Simulation summary

- Cd2Sn2Sb3P (C2, monoclinic), at 600 K: r²SCAN+rVV10 median phonon mean free path for heat conduction 74 nm, median speed of heat-carrying phonons 1.9 km s⁻¹, thermal-conductivity-weighted median phonon lifetime 35 ps
- CsCo2S2 (I4/mmm, tetragonal): DFT-r2SCAN shear modulus 30.2 GPa, tensile modulus 75.3 GPa, Poisson's ratio (μ) 0.25, D_calc 5.03 g/cm^3, incompressibility K 49.2 GPa, AU 0.20
- In2Ga3AsSb4 (Imm2, orthorhombic): PET-OMat-S (machine-learned potential) (remark: without LO-TO splitting) ω_max(Γ) 213 1/cm
- YTiSbO6 (P312, trigonal), (10-11) surface plane: DFT-r2SCAN surface energy 1.1 J/m2
- Ti4MnN2 (Cmcm, orthorhombic): DFT-r2SCAN nearest-neighbour Ti–N distance 2.07 Å, nearest-neighbour Ti–Mn distance 2.41 Å
- Sc4IrZn (F-43m, cubic): DFT-r2SCAN 3d orbital population per Sc atom (occupied states) 1.9, barycentre of the filled part of the Sc 3d band referenced to the Fermi energy -1.53 eV, 5d orbital population per Ir atom (occupied states) 8.2, barycentre of the filled part of the Ir 5d band referenced to the Fermi energy -3.05 eV, 3d orbital population per Zn atom (occupied states) 9.9, barycentre of the filled part of the Zn 3d band referenced to the Fermi energy -7.05 eV
- alpha-MoSi2 (I4/mmm), at 600 K: DFT-r2SCAN (remark: metallic, and in good metals electrons carry most of the heat; by r2SCAN, their part is 50 W/(m K) at 300 K; the lattice part leaves out scattering by electrons, so may be too high) phonon thermal conductivity 20 W/mK, isotopically pure lattice thermal conductivity 23 W/mK, polycrystalline lattice thermal conductivity (100 nm grain size) 15 W/mK, phonon thermal diffusivity 6.7 mm²/s, CV/V 2.97 MJ/(m³ K), heat-capacity-weighted phonon–phonon linewidth in per cent of frequency 0.62
- KPrO2(0001) on ZnO(10-10): r²SCAN+rVV10 work of separation (WoS) 0.368 J/m2, minimum distance across the interface d_min 2.87 Å, interface dipole Δ -2.68 eV
- Ta2MoTe2S4 (P3m1, trigonal): r²SCAN+rVV10 incompressibility K 34.7 GPa
- CsLiHgTe2 (I-4m2), La on Hg's site, in the growth that favours it most: r²SCAN+rVV10 with HSE06 band edges E_form (EF at midgap) 1.34 eV
- P63/mmc SrAgP(10-10) on F-43m BP(110): r²SCAN+rVV10 with HSE06 band edges valence band step from BP to SrAgP 1.29 eV, conduction band step from BP to SrAgP 0.281 eV
- Au3Sb2Te2 (P-1, triclinic): r²SCAN+rVV10 shear modulus 12.8 GPa, tensile modulus 34.6 GPa, Poisson's ratio (μ) 0.36, D_calc 9.68 g/cm^3, incompressibility K 23.0 GPa, AU 7.6
- InPd4Bi2Sb (Imm2, orthorhombic): N12 density of states within about 0.4 eV of the Fermi energy 0.467 states/eV per atom
- GeSb4As3 (R3m, rhombohedral): DFT-r2SCAN theoretical band gap 0.0 eV
- BAs(110) on AlP(110): r²SCAN+rVV10 work of separation (WoS) 1.29 J/m2, minimum distance across the interface d_min 2.02 Å, interface dipole Δ 0.206 eV
- Ba3Sb2O (Pbam): r²SCAN+rVV10 Ba phonon band center 86 1/cm, Sb phonon band center 92 1/cm, O phonon band center 264 1/cm